Computed values

Calculations on the 119Sn Mössbauer spectrum of hexagonal SnTe2 (P63mc, no. 186) with r2SCAN+rVV10 yield a Sn isomer shift δ (vs. CaSnO3 or SnO2) of 1.91 mm/s, a tin quadrupole splitting Δ of -0.07 mm/s, a V_zz at the Sn nucleus of 0.87 ×10²¹ V/m² and an EFG asymmetry parameter η at the Sn site of 0.00.

With r2SCAN, we obtain for the 119Sn Mössbauer spectrum of Ni6SnSb (Pmm2) a Sn isomer shift δ (vs. CaSnO3 or SnO2) of 1.25 mm/s, a tin quadrupole splitting Δ of 0.05 mm/s, a V_zz at the Sn nucleus of 0.48 ×10²¹ V/m² and an EFG asymmetry parameter η at the Sn site of 0.99.

With r2SCAN, we obtain for the 119Sn Mössbauer spectrum of zeta′-SnAu5 a Sn isomer shift δ (vs. CaSnO3 or SnO2) of 2.27 mm/s, a tin quadrupole splitting Δ of 0.09 mm/s, a V_zz at the Sn nucleus of -1.12 ×10²¹ V/m² and an EFG asymmetry parameter η at the Sn site of 0.00.

With r2SCAN+rVV10, we obtain for the 119Sn Mössbauer spectrum of orthorhombic SnSrO2 (Pmmn, no. 59) a Sn isomer shift δ (vs. CaSnO3 or SnO2) of 2.34 mm/s, a tin quadrupole splitting Δ of -3.66 mm/s, a V_zz at the Sn nucleus of 41.6 ×10²¹ V/m² and an EFG asymmetry parameter η at the Sn site of 0.62.

Calculations on the 119Sn Mössbauer spectrum of cubic SnPtRhNi (F-43m, no. 216) with r2SCAN yield a Sn isomer shift δ (vs. CaSnO3 or SnO2) of 1.22 mm/s and a tin quadrupole splitting Δ of 0.00 mm/s.

With r2SCAN+rVV10, we obtain for the 119Sn Mössbauer spectrum of triclinic C12H9Cl3N2Sn (P-1, no. 2) a Sn isomer shift δ (vs. CaSnO3 or SnO2) of 1.08 mm/s, a tin quadrupole splitting Δ of 1.80 mm/s, a V_zz at the Sn nucleus of -21.8 ×10²¹ V/m² and an EFG asymmetry parameter η at the Sn site of 0.03.

Calculations on the 119Sn Mössbauer spectrum of tetragonal Bi4SnIn15 (P4/mmm, no. 123) with r2SCAN+rVV10 yield a Sn isomer shift δ (vs. CaSnO3 or SnO2) of 2.78 mm/s, a tin quadrupole splitting Δ of 0.25 mm/s, a V_zz at the Sn nucleus of -3.07 ×10²¹ V/m² and an EFG asymmetry parameter η at the Sn site of 0.00.

Calculations on the 119Sn Mössbauer spectrum of tetragonal SnMg2GeP4 (I-4, no. 82) with r2SCAN yield a Sn isomer shift δ (vs. CaSnO3 or SnO2) of 1.59 mm/s, a tin quadrupole splitting Δ of 0.02 mm/s, a V_zz at the Sn nucleus of -0.21 ×10²¹ V/m² and an EFG asymmetry parameter η at the Sn site of 0.00.